DFT-r2SCAN gives half-Heusler ScNiSb (space group F4̄3m) (remark: signs depend on the cell's orientation) an electrons' part of the Pockels coefficient (r41) of 2.08 pm/V.
DFT-r2SCAN predicts that ordered In₀.₇₅Al₀.₂₅P (space group P4̄3m) (calculated at 300 K) has a lattice thermal conductivity of 38 W/(m K), an isotopically pure lattice thermal conductivity of 38 W/(m K), a lattice thermal conductivity in 100 nm grains of 8.9 W/(m K), a lattice thermal diffusivity of 25 mm²/s, an isochoric heat capacity of 1.51 MJ/(m³ K) and a heat capacity weighted anharmonic linewidth percent of frequency of 0.53.
DFT-PBEsol predicts that Mo₂TiSi₃ (space group Amm2) (+0.75% [010] uniaxial strain) has a lowest optical phonon at the zone centre (negative if imaginary) of 98.58 cm⁻¹.
HSE06+D3(BJ) gives Mo3PtS7Te (space group P3m1) a lowest optical phonon at the zone centre (negative if imaginary) of 24.20 cm⁻¹.
PBEsol+SOC predicts that D022 HfGa₃ has a resistivity at 300 K (a) of 11 μΩ cm and a resistivity at 300 K (c) of 12 μΩ cm.
r2SCAN+rVV10 gives La₄N₂Te₂Se (space group C2/m) (calculated at 600 K) a lattice thermal conductivity (a) of 1.1 W/(m K), a lattice thermal conductivity (b) of 2.2 W/(m K) and a lattice thermal conductivity (c) of 0.95 W/(m K).
DFT-HSE06 predicts that BaCuSb (space group P6₃/mmc) has a calculated band gap of 0.1 eV.
PBEsol+SOC gives Sc₃PtGa₅ (space group P6̄2m) an electron phonon coupling lambda of 0.16, a three lowest branches share of lambda of 15 %, a superconducting temperature of 0.00 K, a superconducting temperature anisotropic of 0.00 K, a Sommerfeld coefficient with phonon enhancement of 6.1 mJ/(K² mol of formula units) and a states of both spins at Fermi level of 0.25 per eV per atom.
PBE0 predicts that S on N's site next to interstitial N in wurtzite AlN (space group P63mc) (remark: S_N–N_i(+4) has rearranged away from the named sites; S_N–N_i(+4) may not be converged) has a binding energy (positive if they attract) (S_N(+1) + N_i(+3) → S_N–N_i(+4)) of -0.59 eV.
DFT-HSE06 gives SrFeBi₂O₆ (space group R3) (moments aligned ↑↑↓) a largest spin moment on one atom of 4.178 μB.
DFT-r2SCAN predicts that Pd₁₂AlBi₃ (space group P4/mmm) has a formation energy of -0.3 eV per atom.
DFT-r2SCAN predicts that K₃Al₂H₉ (space group P6₃/mmc) has a calculated least direct gap of 3.88 eV.
DFT-r2SCAN gives Ti2IrAu2 (space group Cmmm) (remark: elastically unstable) an elastic constant (C44) of -25.4 GPa, an elastic constant (C55) of 42.2 GPa and an elastic constant (C66) of 63.8 GPa.
r2SCAN shifted to the HSE06 gap gives lithium hexafluoroiridate(IV) (space group P4₂/mnm) a refractive index at long wavelengths of 1.64, an electronic permittivity of 2.69, a refractive index at 589 nm of 1.78, a birefringence at long wavelengths of 0.057, a birefringence at 589 nm of 0.204 and an onset of direct absorption at 1 per μm of 2.12 eV.
DFT-r2SCAN gives neutral V_S in ordered CuTe₀.₂₅S₀.₇₅ (space group Pmn2₁) (S-rich) a formation energy of 1.2 eV.
DFT-r2SCAN gives a random alloy of Cu2ZnGe0.125Sn0.875S4 (space group I-42m) a mixing energy of 1.3 meV/atom, an interaction parameter of 0.093 eV per shared site, a density of 4.58 g/cm³ and a volume above Vegard's law of 0.0 %.